Calculated properties

We ran mBEEF on SrMg₂P₂(112̄0) surface (#164) (6.4 Å film) and found that its surface electron affinity χ is 2.99 eV.
When lithium on the rubidium site in Li₂O₄Rb₂Si (P1̄) (Wyckoff position 2i (0.29, 0.73, 0.02)) is calculated with r2SCAN with HSE06 band edges, the zero-phonon line energy E_ZPL for capture of an electron by the defect with charge +1 is 4.62 eV, the Franck-Condon shift dFC for capture of an electron by a center of charge +1 is 1.33 eV, the mean phonon energy Eph for capture of an electron by the +1 charge state is 68 meV, the classical energy barrier to non-radiative electron capture by the defect in charge state +1 is 2.04 eV, the emission peak energy for radiative electron capture in charge state +1 is 3.29 eV and the full width at half maximum of the emission band at 300 K for electron capture at charge +1 is 0.76 eV.
When Mg₅Ni₆Sn (#65) is calculated with r2SCAN, the formation energy is -0.14 eV atom⁻¹.
We ran r2SCAN on a neutral N vacancy in SrLa2Ta2N6 (I4/mmm) and found that its ΔM_tot per vacancy is 1.63 Bohr magnetons.
When Tl₃La₃NpS₈ (#166) is calculated with r2SCAN+rVV10, the 6s-projected electron count per Tl site in the occupied bands is 1.9, the centroid of the occupied Tl 6s PDOS (E_VBM = 0) is -3.95 eV, the 6p-projected electron count per Tl site in the occupied bands is 0.9, the 5d-projected electron count per La site in the occupied bands is 1.7, the 4f-projected electron count per La site in the occupied bands is 0.2 and the centroid of the occupied La 4f PDOS (E_VBM = 0) is -1.45 eV.
We ran r2SCAN on SrSCl (#64) and found that its modulus of rigidity is 19 GPa and its elastic modulus (E) is 49 GPa.
We ran r2SCAN on V4CoGa3 (P-4m2) and found that its cell volume per atom is 13.5 Å^3/atom.
We ran r2SCAN on SrAu₁₁Sn (#12) and found that its strontium electric field gradient (Vzz) is -1.18 ×10²¹ V/m², its ηQ(Sr) is 0.69, its absolute value of eQV_zz/h at the strontium nucleus is 8.67 MHz, its highest nuclear quadrupole resonance frequency of strontium is 1.39 MHz, its tin electric field gradient (Vzz) is -13.7 ×10²¹ V/m² and its ηQ(Sn) is 0.63.
We ran r2SCAN+rVV10 on Ba2TeSe (R-3m) and found that its in-plane (ab) electron effective mass is 0.40 mₑ and its conduction-band effective mass along c is 0.41 mₑ.
When Si as a dilute alloying solute in CsCl-type PdIn is calculated with r2SCAN (remark: it replaces In; with a chemical potential of -0.49 eV for the replaced atom), the solution energy relative to the elemental solute is 0.16 eV.
We ran r2SCAN on Ra₂ScO₃Cl (#129) and found that its minimum Sc–O interatomic distance is 1.96 Å, its minimum Ra–O interatomic distance is 2.79 Å and its minimum Ra–Cl interatomic distance is 3.22 Å.
When CsYBeF₆ (#11) is calculated with r2SCAN, the r2SCAN band gap without spin-orbit coupling is 8.41 eV.
We ran r2SCAN+rVV10 on the PtTe₂–WSSe monolayer (Se side down) interface and found that its unrelaxed work of separation W_sep is 0.281 J m⁻², its out-of-plane spacing between the 2D layer and the electrode is 3.57 Å, its contact work function is 4.39 eV and its vacuum-level shift ΔE_vac upon sheet adsorption is 0.666 eV.
When Ti3TaRh (C2/m) is calculated with r2SCAN, the imaginary part of the dielectric constant due to interband transitions at 0.5 eV is 88, the imaginary part of the dielectric constant due to interband transitions at 0.75 eV is 54, the imaginary part of the dielectric constant due to interband transitions at 1 eV is 47, the imaginary part of the dielectric constant due to interband transitions at 1.25 eV is 41, the imaginary part of the dielectric constant due to interband transitions at 1.5 eV is 35 and the imaginary part of the dielectric constant due to interband transitions at 2 eV is 24.
We ran r2SCAN on MgAlO(PO₄) (#14) and found that its K/μ is 2.00, its longitudinal acoustic velocity is 7.94 km/s, its transverse elastic wave velocity vt is 4.35 km/s, its mean sound speed is 4.85 km/s, its characteristic Debye temperature Θ is 629 K and its κ_min is 1.8 W/m·K.
When YWO4Br (C2/m) is calculated with r2SCAN, the effective mass of holes in the c direction is 0.35 mₑ.